## BaPbGe2O6 (space group Fm-3m, No. 225)
DFT-r2SCAN results
unit cell volume: 468.2 Å³
number of formula units Z: 4
volume per atom: 11.71 Å³

## Co4NiPd3Si4 (space group I-42m)
HSE12 results
remark: doubtful
unit cell volume (24 atoms): 332.3 Å³

## HfIr5Al4 (space group P4/mmm, No. 123)
PET-OMat-S (machine-learned potential) results
unit cell volume (10 atoms): 144.3 Å³

## 8H-SiC (space group P63mc, No. 186)
GFN1-xTB (tight binding) results
unit cell volume (Z = 8): 180.5 Å³

## Mg2ZnCoF8 (space group P-1, No. 2)
DFT-PBEsol results
unit cell volume (Z = 1): 134.9 Å³

## LaCu2 (space group P6/mmm, No. 191)
MS2 results
unit cell volume: 60.24 Å³
number of atoms in the cell: 3

## EuGa4 (space group I4/mmm)
PET-OMat-S (machine-learned potential) results
unit cell volume: 209.5 Å³
number of atoms in the cell: 10
volume per atom: 20.95 Å³

## CdZnTe2 (space group R3m, No. 160)
PET-OMat-S (machine-learned potential) results
unit cell volume (hexagonal axes, 12 atoms): 394.7 Å³

## CaLaAl2Si2 (space group P-3m1, No. 164)
DFT-r2SCAN results
unit cell volume: 136.6 Å³
number of formula units Z: 1
volume per atom: 22.76 Å³

## Ba3SiO5 (space group P-43m, No. 215)
r2SCAN+D3(BJ) results
unit cell volume: 163.6 Å³
number of formula units Z: 1
volume per atom: 18.18 Å³

## Ga2AlInAs2Bi2 (space group Pm, No. 6)
PET-MAD-S 1.6 (machine-learned potential) results
unit cell volume (8 atoms): 229.3 Å³
volume per atom: 28.67 Å³

## MnGeN2 (space group P63/mmc, No. 194)
SevenNet-l3i5 (machine-learned potential) results
unit cell volume: 89.69 Å³
number of formula units Z: 2

## Na3VO4 (space group R3c)
DFT-r2SCAN results
unit cell volume (hexagonal axes): 629.3 Å³
number of formula units Z: 6
volume per atom: 13.11 Å³

## TiCoAgAl (space group P4mm)
PET-OMat-S (machine-learned potential) results
unit cell volume: 58.55 Å³
number of atoms in the cell: 4

## Cd5Se3Te2 (space group Immm, No. 71)
WC results
unit cell volume: 487.4 Å³
number of formula units Z: 2
volume per atom: 24.37 Å³

## Li2AlGaTeSe3 (space group P1, No. 1)
DFT-PBEsol results
unit cell volume (16 atoms): 394.2 Å³
volume per atom: 24.64 Å³